First-principles data

PBEsol gives Sc5P4As (space group Immm) a cell volume V of 368.5 Å³ and a number of formula units Z of 2.